| compound | space group | method | remark | result |
|---|---|---|---|---|
| BaGaBO$_3$F$_2$ | No. 176 | SevenNet-l3i5+D3(BJ) (machine-learned potential) | - | cell volume 202.6 Å³; number of atoms in the cell 16 |
| NbRhSn | F-43m | DFT (LDA) | - | unit cell volume (12 atoms) 225.2 Å³; volume per atom 18.77 Å³ |
| F6 K2 La1 Na1 | I4/m | DFT-PBEsol | - | volume of the conventional unit cell 353.2 Å³; number of formula units Z 2 |
| BiCdO$_2$Cl | No. 11 | r²SCAN+D4 | - | conventional cell volume 186.8 Å³; number of atoms in the cell 10 |
| zinc-blende cadmium telluride | No. 216 | PET-MAD-S 1.6+D3(BJ) (machine-learned potential) | - | cell volume V 276.1 Å³; number of formula units Z 4 |
| CrNiGe | No. 194 | DFT-PBEsol | not the ground state | cell volume (Z = 2) 72.11 Å³ |
| InGa2NAs2 | P3m1 | PET-OMat-S (machine-learned potential) | - | unit-cell volume 256.4 Å³; number of formula units Z 2; volume per atom 21.37 Å³ |
| LaTi$_2$AlC | No. 123 | SCAN+rVV10 | - | unit cell volume 94.05 Å³; number of formula units Z 1 |
| La2AgIn | Fm-3m | DFT-r2SCAN | - | volume of the unit cell 477.1 Å³; number of atoms in the cell 16 |
| MnCo$_4$Pt | No. 10 | DFT-PBEsol | - | unit cell volume 69.90 Å³; number of formula units Z 1 |
| alpha-quartz germanium dioxide | - | PET-OMAD-S (machine-learned potential) | - | unit-cell volume (9 atoms) 122.4 Å³; volume per atom 13.60 Å³ |
| TaGaB | No. 11 | DFT-HSE06 | - | conventional cell volume (6 atoms) 75.19 Å³ |
| lithium sodium sulfate | No. 173 | DFT-PBE | - | unit cell volume 188.1 Å³; number of formula units Z 2 |
| AgHg2InS4 | Pmn21 | DFT-r2SCAN | - | conventional cell volume 405.5 Å³; number of atoms in the cell 16 |
| LuAg | Pm-3m | MACE-MPA-0 (machine-learned potential) | - | conventional cell volume 45.43 Å³; number of atoms in the cell 2 |
| ordered Ga$_{0.5}$Al$_{0.5}$O | No. 166 | DFT-r2SCAN | - | volume of the unit cell (hexagonal axes) 123.6 Å³; number of atoms in the cell 12; volume per atom 10.30 Å³ |
| CdHg$_3$Zn$_3$Se$_7$ | No. 160 | DFT-PBEsol | - | unit cell volume (hexagonal axes, Z = 3) 1091 Å³ |
| BaCu | No. 194 | PET-MAD-S 1.6 (machine-learned potential) | - | unit cell volume 278.5 Å³; number of atoms in the cell 8; volume per atom 34.81 Å³ |
| α-niobium dioxide | No. 88 | SevenNet-l3i5 (machine-learned potential) | - | cell volume 1175 Å³; number of formula units Z 32 |
| AlGa$_2$PSb$_2$ | No. 8 | DFT-PBEsol | - | conventional cell volume 310.5 Å³; number of formula units Z 2; volume per atom 25.88 Å³ |
| Zr2CuAu | P4mm | DFT-r2SCAN | - | cell volume V 74.68 Å³; number of formula units Z 1 |
| Li$_4$Mn$_2$TiSnO$_8$ | No. 91 | r²SCAN+U | - | conventional cell volume 644.5 Å³; number of atoms in the cell 64; volume per atom 10.07 Å³ |
| Zn6S2Te3Se | P1 | Stillinger-Weber (force field) | - | volume of the conventional unit cell 295.6 Å³; number of atoms in the cell 12 |
| RuRhP | No. 216 | PET-OMat-S (machine-learned potential) | - | unit cell volume 170.8 Å³; number of atoms in the cell 12 |
| AlGa$_3$Sn$_4$S$_4$ | No. 6 | r²SCAN+rVV10 | - | conventional cell volume 291.7 Å³; number of formula units Z 1 |
| NaBaFeAmO$_6$ | No. 216 | r²SCAN+U | - | conventional cell volume 540.4 Å³; number of atoms in the cell 40 |
| Tl$_2$AsBi | No. 122 | DFT-r2SCAN | - | cell volume 569.9 Å³; number of atoms in the cell 16; volume per atom 35.62 Å³ |
| scheelite-type calcium tungstate | - | r²SCAN, at 300 K with vibrations | - | cell volume (24 atoms) 316.1 Å³ |
| CsO$_3$Cl | No. 160 | DFT-r2SCAN | - | unit cell volume (hexagonal axes, Z = 3) 291.5 Å³; volume per atom 19.43 Å³ |
| Hg4SeTe2S | P1 | PET-OMAD-S+D3(BJ) (machine-learned potential) | - | unit cell volume 455.2 Å³; number of atoms in the cell 16 |
| RbSr$_5$Cr$_8$P$_8$ | No. 38 | r²SCAN+rVV10 | - | cell volume 981.6 Å³; number of atoms in the cell 44 |
| TaVTe$_2$ | No. 166 | DFT-PBEsol | - | unit cell volume (hexagonal axes, 12 atoms) 229.9 Å³ |